Computed values

* V3NbAl2N2 (space group No. 156), -3% biaxial strain in the (11-20) plane: PBEsol+DMFT Sommerfeld coefficient γ 12.960 mJ/(mol K²)
* WNi12Zn3 (space group No. 123): r2SCAN distance to the convex hull 13 meV/atom, cohesive energy per atom 4.38 eV/atom, DOS at the Fermi level 0.59 per eV per atom, band-structure Sommerfeld coefficient γ_band 22.1 mJ/(mol K²), calculated density 10.09 g cm⁻³, energy of formation including the spin-orbit interaction -0.112 eV/atom
* HfNiIrSn (space group No. 216): r2SCAN distance to the convex hull 125 meV/atom, cohesive energy per atom 5.90 eV/atom, DOS at the Fermi level 0.62 per eV per atom, band-structure Sommerfeld coefficient γ_band 5.88 mJ/(mol K²), calculated density 13.96 g cm⁻³, energy of formation including the spin-orbit interaction -0.546 eV/atom
* YAg2InO4 (space group No. 164): r2SCAN vibrational entropy at 50 K 32.0 J/(mol K), vibrational entropy at 100 K 77.6 J/(mol K), vibrational entropy at 200 K 155.2 J/(mol K), vibrational entropy at 298 K 216.0 J/(mol K), vibrational entropy at 600 K 341.6 J/(mol K), vibrational entropy at 1000 K 440.0 J/(mol K)
* Co5Al6 (space group No. 71): r2SCAN distance to the convex hull 47 meV/atom, cohesive energy per atom 4.57 eV/atom, DOS at the Fermi level 0.31 per eV per atom, band-structure Sommerfeld coefficient γ_band 8.1 mJ/(mol K²), calculated density 5.65 g cm⁻³
* HfZr2MoN4 (space group No. 10): PBEsol+DMFT Sommerfeld coefficient γ 6.288 mJ/(mol K²)
* LuNi (space group No. 141): r2SCAN, harmonic ratio of upper to lower edge energy of the lowest-energy phonon gap with the r2SCAN meta-GGA (taken as 1 if gapless) 1.13, E_ZPE (r2SCAN) 22.3 meV/atom, r2SCAN vibrational entropy at 298 K 82.2 J/(mol K)
* Sc5Co2PtIn2 (space group No. 127): r2SCAN distance to the convex hull 114 meV/atom, cohesive energy per atom 4.54 eV/atom, DOS at the Fermi level 0.51 per eV per atom, band-structure Sommerfeld coefficient γ_band 12.0 mJ/(mol K²), calculated density 6.67 g cm⁻³, energy of formation including the spin-orbit interaction -0.529 eV/atom